Simulation summary

GaRbF₄ (P4/mmm, tetragonal) by HSE (remark: doubtful: two programs disagree under PBEsol) => unit cell volume 94.88 Å³, number of atoms in the cell 6
GaInO₃ (R32, rhombohedral) by LDA => unit-cell volume (hexagonal axes, Z = 6) 330.6 Å³, volume per atom 11.02 Å³
AlCuRhNi (F-43m, cubic) by r²SCAN => cell volume V (16 atoms) 194.7 Å³
InNb₄SiC₂ (P-6m2, hexagonal) by MACE-MPA-0 (machine-learned potential) => volume of the unit cell 120.6 Å³, number of formula units Z 1
Zn₆Cd₆S₉Te₂Se (P31m, trigonal) by MACE-MPA-0 (machine-learned potential) => cell volume 601.6 Å³, number of atoms in the cell 24
Al₃Cu₃NbW (P4mm, tetragonal) by r2SCAN+rVV10+SOC => conventional cell volume 113.0 Å³, number of formula units Z 1, volume per atom 14.12 Å³
ZrHf₅CN₅ (Cm, monoclinic) by PET-OMat-S (machine-learned potential) => unit cell volume (Z = 2) 285.6 Å³
BaH₂ (Pnma, orthorhombic) by GGA-PBEsol => cell volume 210.7 Å³, number of atoms in the cell 12
VZrHf₂N₄ (R3m, rhombohedral) by GGA-PBEsol => volume of the conventional unit cell (hexagonal axes, 24 atoms) 258.7 Å³
MgCaLi₂Cl₆ (C2/c, monoclinic) by r²SCAN => volume of the unit cell 934.4 Å³, number of formula units Z 4
Cu₂BaSeS (I4mm, tetragonal) by r2SCAN+rVV10 => volume of the conventional unit cell (10 atoms) 199.4 Å³
MgYSr₂ (P4mm, tetragonal) by r²SCAN => volume of the unit cell 162.3 Å³, number of atoms in the cell 4